Simulation summary

## Bi2Mg2Ca (space group P63/mmc)
r2SCAN+rVV10 results
cell volume V (Z = 2): 303.2 Å³

## Ga7InGd24O48 (space group Cm)
r2SCAN results
cell volume: 2229 Å³
number of atoms in the cell: 160

## In3ZnPd6 (space group P21/m)
r2SCAN results
cell volume (Z = 2): 324.2 Å³
volume per atom: 16.21 Å³

## MoLi2NaF6 (space group R-3)
PBEsol results
volume of the conventional unit cell (hexagonal axes): 360.6 Å³
number of atoms in the cell: 30

## Ge2ScGaTe5 (space group P3m1)
LDA results
unit cell volume: 232.7 Å³
number of formula units Z: 1

## CuPu3S6 (space group Cmc21)
r2SCAN results
unit-cell volume: 899.6 Å³
number of formula units Z: 4

## ScZrIn (space group Cmcm)
HSE06 results
remark: doubtful: a missing or small moment may come from starting with too little spin, or none
cell volume (Z = 4): 270.8 Å³
volume per atom: 22.57 Å³

## RhAg2Cu2Al5 (space group Cm)
PET-OMat-S (machine-learned potential) results
cell volume V: 314.7 Å³
number of formula units Z: 2

## In4GaP2As3 (space group R3m)
PBEsol results
conventional cell volume (hexagonal axes): 778.8 Å³
number of formula units Z: 3

## Mo6GaAl (space group Pm-3)
PBEsol results
cell volume (8 atoms): 118.9 Å³
volume per atom: 14.87 Å³

## gallium monoarsenide (space group P63/mmc)
PBEsol results
cell volume (Z = 2): 75.91 Å³

## InZr4O2Se (space group P-6m2)
SevenNet-0 (machine-learned potential) results
unit cell volume (8 atoms): 130.2 Å³

## Ag3Au (space group Fmmm)
BEEF-vdW results
volume of the conventional unit cell: 296.9 Å³
number of atoms in the cell: 16
volume per atom: 18.56 Å³

## Ru2Fe (space group Cmcm)
r2SCAN results
unit cell volume: 155.8 Å³
number of formula units Z: 4

## Fe3Ba8N8 (space group C2/m)
r2SCAN results
cell volume V (38 atoms): 842.8 Å³
volume per atom: 22.18 Å³

## Ni4PtIrCo2Si8 (space group Pm)
PET-OMat-S (machine-learned potential) results
cell volume V: 205.4 Å³
number of atoms in the cell: 16

## spinel Sc2MgTe4
HSEsol results
conventional cell volume (Z = 8): 1722 Å³

## Al2AuNi (space group R3m)
vdW-DF2 results
unit-cell volume (hexagonal axes): 200.5 Å³
number of atoms in the cell: 12

## Ni2Fe7 (space group P-3m1)
r2SCAN results
volume of the conventional unit cell (9 atoms): 104.5 Å³

## Al10Sr7 (space group R-3m)
r2SCAN results
unit cell volume (hexagonal axes): 1409 Å³
number of atoms in the cell: 51

## dilithium cuprate (space group C2/c)
r2SCAN results
unit cell volume (Z = 4): 173.6 Å³

## Cd2KCsCl6 (space group Fm-3m)
PBEsol results
cell volume V: 1114 Å³
number of formula units Z: 4

## TaWSe2Te2 (space group P-6m2)
optB86b-vdW results
volume of the conventional unit cell: 141.8 Å³
number of atoms in the cell: 6

## AuC4N3 (space group P21/m)
r2SCAN+D4 results
conventional cell volume (16 atoms): 268.3 Å³

## GaZrHf (space group P4/nmm)
r2SCAN results
volume of the conventional unit cell (Z = 2): 122.5 Å³

## SnLi2Se2Cl2 (space group R-3m)
r2SCAN results
volume of the conventional unit cell (hexagonal axes, 21 atoms): 509.2 Å³

## Ir3Mg2Ge (space group P-3m1)
r2SCAN results
unit cell volume (6 atoms): 85.08 Å³

## TaMnBa2O6 (space group Fm-3m)
PBEsol results
volume of the unit cell (Z = 4): 521.2 Å³

## Sn2CaBaO6 (space group P4/mmm)
PBE results
volume of the conventional unit cell: 140.4 Å³
number of formula units Z: 1

## Mg2PN3 (space group Cmc21)
PET-OMat-S (machine-learned potential) results
unit-cell volume (Z = 4): 265.1 Å³
volume per atom: 11.05 Å³

## Zn2HgCdSe4 (space group Pm)
r2SCAN results
cell volume V (8 atoms): 205.4 Å³

## SnTiSr2O6 (space group I4/m)
RPBE results
unit cell volume (20 atoms): 266.8 Å³